DFT results

Formula & Symmetry & Functional & Result \\
\hline
L12 Fe3Ga & Pm-3m & DFT-r2SCAN & volume of the conventional unit cell (4 atoms) 48.28 Å³ \\
La4O4TeS & Cmmm, no. 65 & DFT-HSE06 & volume of the conventional unit cell 422.3 Å³; number of formula units Z 2; volume per atom 21.12 Å³ \\
Fe4Co3Ni & Pmmm, no. 47 & DFT (LDA) & volume of the conventional unit cell (8 atoms) 84.47 Å³ \\
Al2SiO2N2 & Pm, no. 6 & DFT-r2SCAN & volume of the conventional unit cell (Z = 2) 156.5 Å³; volume per atom 11.18 Å³ \\
KTlSe & P2_1/m, no. 11 & r²SCAN+rVV10 & volume of the conventional unit cell (6 atoms) 201.8 Å³ \\
Cr2GaGe & Cmcm & DFT-r2SCAN & volume of the conventional unit cell 244.6 Å³; number of atoms in the cell 16 \\
Cu3Al5 & P2/m, no. 10 & DFT-PBEsol & volume of the conventional unit cell (Z = 1) 112.1 Å³; volume per atom 14.01 Å³ \\
Zr3Sn3N8 & R-3m, no. 166 & SevenNet-0 (machine-learned potential) & volume of the conventional unit cell (hexagonal axes, Z = 3) 572.9 Å³ \\
LiTaN2 & I-42d, no. 122 & DFT-r2SCAN & volume of the conventional unit cell 209.9 Å³; number of atoms in the cell 16; volume per atom 13.12 Å³ \\
KSrSb & F-43m, no. 216 & PET-OMat-S (machine-learned potential) & volume of the conventional unit cell 521.1 Å³; number of formula units Z 4 \\
HgBe5S3Se3 & P3m1, no. 156 & DFT (LDA) & volume of the conventional unit cell 201.0 Å³; number of formula units Z 1; volume per atom 16.75 Å³ \\
Cs2SeI4 & I4/mmm, no. 139 & r²SCAN+rVV10 & volume of the conventional unit cell 696.1 Å³; number of formula units Z 2; volume per atom 49.72 Å³ \\